{"compound": "Sr2YSbO6", "space_group": "R-3", "method": "r2SCAN", "total magnetic moment [μB per formula unit]": 0.00}
{"compound": "Ba12InGa5", "space_group": "C2/m", "method": "r2SCAN", "net moment m per formula unit [μB]": 2.10}
{"compound": "Sr3CaCu2O6", "space_group": "Cm", "method": "r²SCAN+U", "net magnetic moment [μB/formula unit]": 0.00}
{"compound": "NaNbTe2", "space_group": "P63/mmc", "method": "PBEsol", "magnetic moment [μB/formula unit]": 0.00}
{"compound": "TiMnCoGe", "space_group": "P42/mmc", "method": "r2SCAN", "magnetic moment per formula unit [μB]": 3.17}
{"compound": "MgCdCoAs2O8", "space_group": "P1", "method": "TASK", "remark": "another spin order may be lower", "total magnetic moment per formula unit [μB]": 3.00}
{"compound": "PaNiSb2", "space_group": "P4/nmm", "method": "r2SCAN", "net moment m per formula unit [μB]": 0.00}
{"compound": "Co2PtCu4Al3", "space_group": "P3m1", "method": "r2SCAN", "remark": "another spin order may be lower", "total spin moment [μB per formula unit]": 3.32}